Calculated properties

Task: estimate the r2SCAN+U result for Tl2SrNpF8 (Pmmm).
Answer: field gradient Vzz (Tl) 9.34 ×10²¹ V/m², field gradient's asymmetry (Tl) 0.99, field gradient Vzz (Sr) -5.21 ×10²¹ V/m², field gradient's asymmetry (Sr) 0.65, quadrupole coupling size (Sr) 38.4 MHz and highest NQR line (Sr) 6.18 MHz

Q: What does r2SCAN+rVV10 give for GaF3(10-14)/PbTe(100)?
A: The work of separation is 0.22 J/m², the shortest distance across is 2.94 Å and the interface dipole is 0.52 eV.

Q: What does PBEsol give for NiPtIr2 (I-4m2, #119) (remark: doubtful: the average over energy may be far from the value at the Fermi level itself, and can even change the other way)?
A: The density of states within about 0.2 eV of the Fermi level is 1.151 states/eV per atom.

Task: estimate the LDA result for a (001)-oriented surface of Ti5O2 (C2/c, #15) (d_slab = 13.4 Å).
Answer: work function 3.0 eV